Simulation summary

Within r2SCAN + spin-orbit coupling, valence-band holes in Ba3 O5 Sn1 [I4/mcm] is found to have a thermopower at 900 K for a doping level of 1e+18 cm⁻³ of 823 uV/K, a thermopower at 900 K for a doping level of 1e+19 cm⁻³ of 625 uV/K, a thermopower at 900 K for a doping level of 1e+20 cm⁻³ of 426 uV/K and a thermopower at 900 K for a doping level of 1e+21 cm⁻³ of 224 uV/K.
Within r2SCAN + spin-orbit coupling, electron transport in Cd1 K2 O6 Se2 [R-3m] is found to have a thermopower at 900 K for a doping level of 1e+18 cm⁻³ of -704 uV/K, a thermopower at 900 K for a doping level of 1e+19 cm⁻³ of -507 uV/K, a thermopower at 900 K for a doping level of 1e+20 cm⁻³ of -317 uV/K and a thermopower at 900 K for a doping level of 1e+21 cm⁻³ of -161 uV/K.
Electrons in SrAl2S4 [Cccm] was studied in r2SCAN + spin-orbit coupling, where its thermopower at 900 K for a doping level of 1e+18 cm⁻³ equals -652 uV/K, its thermopower at 900 K for a doping level of 1e+19 cm⁻³ equals -455 uV/K, its thermopower at 900 K for a doping level of 1e+20 cm⁻³ equals -262 uV/K and its thermopower at 900 K for a doping level of 1e+21 cm⁻³ equals -97 uV/K.
Within HSE06 + spin-orbit coupling, electron transport in Hg1 Mg1 Se2 [Pmn21] is found to have a thermopower at 900 K for a doping level of 1e+18 cm⁻³ of -390 uV/K, a thermopower at 900 K for a doping level of 1e+19 cm⁻³ of -203 uV/K and a thermopower at 900 K for a doping level of 1e+20 cm⁻³ of -72 uV/K.
Valence-band holes in As2 Ge4 Te7 [R-3m] was studied in r2SCAN + spin-orbit coupling (remark: The undoped crystal's own electrons and holes change the coefficient by 10 μV/K or more up to 10¹⁸ per cm³ at 300 K, up to 10¹⁹ at 600 K and up to 10²⁰ at 900 K, and the second set's often at heavier doping and lower temperature too. Those values hang on the gap, and on giving electrons and holes the same relaxation time. r2SCAN can close a real gap), where its thermopower at 900 K for a doping level of 1e+21 cm⁻³ equals 90 uV/K.
Within HSE06 + spin-orbit coupling, electron transport in Ba2 Ge1 O2 S2 [P21/m] is found to have a thermopower at 900 K for a doping level of 1e+18 cm⁻³ of -596 uV/K, a thermopower at 900 K for a doping level of 1e+19 cm⁻³ of -399 uV/K, a thermopower at 900 K for a doping level of 1e+20 cm⁻³ of -213 uV/K and a thermopower at 900 K for a doping level of 1e+21 cm⁻³ of -89 uV/K.
Valence-band holes in Ge2 O5 Sr1 [P-1] was studied in HSE06 + spin-orbit coupling, where its thermopower at 900 K for a doping level of 1e+18 cm⁻³ equals 804 uV/K, its thermopower at 900 K for a doping level of 1e+19 cm⁻³ equals 605 uV/K, its thermopower at 900 K for a doping level of 1e+20 cm⁻³ equals 407 uV/K and its thermopower at 900 K for a doping level of 1e+21 cm⁻³ equals 207 uV/K.
Holes in Sr7W4O19 [C2/m] was studied in HSE06 + spin-orbit coupling (remark: The holes are so heavy that they may hop rather than move in bands, which the calculation assumes), where its thermopower at 900 K for a doping level of 1e+18 cm⁻³ equals 858 uV/K, its thermopower at 900 K for a doping level of 1e+19 cm⁻³ equals 659 uV/K, its thermopower at 900 K for a doping level of 1e+20 cm⁻³ equals 461 uV/K and its thermopower at 900 K for a doping level of 1e+21 cm⁻³ equals 262 uV/K.